[DFT (PBE)] rock-salt scandium nitride [Fm-3m, #225]: volume of the unit cell (Z = 4) = 92.22 Å³, volume per atom = 11.53 Å³
[DFT (PBEsol)] Mg2CdZnO4 [Cmmm, #65]: cell volume V = 167.5 Å³, number of formula units Z = 2
[PET-MAD-S 1.6 (machine-learned potential)] LiAlTaP3 [Ama2, #40]: cell volume = 480.0 Å³, number of formula units Z = 4, volume per atom = 20.00 Å³
[optB88-vdW] HfTiMoAu [P4mm, #99]: unit cell volume (4 atoms) = 70.91 Å³
[EAM (force field)] W2Cu5Pt7Ni2 [I-42m, #121] (remark: doubtful: it relaxed to a cell whose proportions differ from the given one's by over 8%): conventional cell volume (Z = 2) = 431.5 Å³
[DFT (PBEsol)] LaCo2GeN [Cmcm, #63]: volume of the unit cell (20 atoms) = 281.8 Å³
[r²SCAN+U] NaCrF4 [P21/c, #14]: unit-cell volume (24 atoms) = 297.8 Å³
[HISS] TiGe [P213, #198]: unit cell volume (Z = 4) = 127.1 Å³
[DFT (PBE)] cubic perovskite lead metastannate: cell volume V = 69.74 Å³, number of formula units Z = 1
[r²SCAN+rVV10] lithium hexafluoroarsenate [R-3, #148]: unit cell volume (hexagonal axes, Z = 3) = 263.8 Å³, volume per atom = 10.99 Å³
[r2SCAN meta-GGA] Zr2AlB2 [P-6m2]: cell volume V = 72.60 Å³, number of formula units Z = 1, volume per atom = 14.52 Å³
[AM05] rock-salt TaC [Fm-3m]: unit cell volume (8 atoms) = 87.22 Å³
[r²SCAN+rVV10] Cd3PI2Br [Pm, #6]: volume of the unit cell = 238.6 Å³, number of atoms in the cell = 7, volume per atom = 34.08 Å³
[DFT (PBE)] spinel MgRh2O4: conventional cell volume (Z = 8) = 641.0 Å³, volume per atom = 11.45 Å³
[r2SCAN meta-GGA] LiCuO2 [P42/mmc, #131]: cell volume (Z = 2) = 78.00 Å³
[DFT (PBEsol)] In6P2AsSb3 [P3m1, #156]: unit cell volume = 364.0 Å³, number of formula units Z = 1
[r²SCAN+rVV10] BeMoN2 [P63mc, #186]: unit cell volume = 70.00 Å³, number of formula units Z = 2, volume per atom = 8.750 Å³
[PET-OMat-S (machine-learned potential)] SnSeN2S [I-4m2, #119]: volume of the conventional unit cell (Z = 2) = 159.1 Å³
[r2SCAN meta-GGA] Pd9AgAu2 [P-3m1, #164]: cell volume (12 atoms) = 186.0 Å³, volume per atom = 15.50 Å³
[DFT (PBEsol)] RbCSeF3 [P21/c, #14]: unit cell volume (24 atoms) = 523.6 Å³, volume per atom = 21.82 Å³
[PET-OMat (a learned potential that was trained on PBE), at its own relaxed structure and not DFT's] LaNi [Cmcm]: volume of the conventional unit cell (8 atoms) = 181.5 Å³
[PET-OMAD-S (machine-learned potential)] W2CSi [R-3m, #166]: unit-cell volume (hexagonal axes, 12 atoms) = 149.8 Å³, volume per atom = 12.49 Å³
[r²SCAN+rVV10+SOC] Rh7Ga [Fm-3m, #225]: volume of the unit cell (32 atoms) = 434.6 Å³, volume per atom = 13.58 Å³
[MACE-MPA-0 (a learned potential that was trained on PBE), at its own relaxed structure and not DFT's] GdIn3 [Pm-3m]: cell volume = 101.5 Å³, number of formula units Z = 1, volume per atom = 25.38 Å³
[r2SCAN meta-GGA] ZrPt2Mg [P42/mmc]: unit cell volume (Z = 4) = 278.9 Å³, volume per atom = 17.43 Å³
[r2SCAN meta-GGA] AgAlSi2O6 [Fmm2, #42]: unit cell volume (Z = 8) = 1487 Å³
[DFT (PBEsol)] B20 manganese monosilicide [P213, #198]: unit-cell volume = 89.36 Å³, number of formula units Z = 4
[r²SCAN-L] Rh3Zn2Sb [P-3m1, #164]: unit cell volume = 88.94 Å³, number of formula units Z = 1
[GFN1-xTB (tight binding)] SnMo3S8 [Imm2, #44] (remark: doubtful: it relaxed to a cell whose proportions differ from the given one's by over 8%): unit cell volume (Z = 2) = 434.0 Å³
[r2SCAN meta-GGA] NbMo [Fd-3m, #227]: unit cell volume (16 atoms) = 266.2 Å³
[r²SCAN+rVV10] antimony selenide [Fdd2, #43]: volume of the conventional unit cell (40 atoms) = 1138 Å³
[rev-vdW-DF2] Sr3Bi2S6 [R-3m, #166]: unit cell volume (hexagonal axes, Z = 3) = 880.5 Å³